Computed values

Calculations on Ag1 Cu4 in No. 129 with DFT (r2SCAN) yield a formation energy from the elements of 0.1 eV atom⁻¹.
With DD-RSH-CAM, we obtain for As1 K1 Li2 S4 in No. 121 a theoretical direct gap E$_{g}$,dir of 4.010 eV.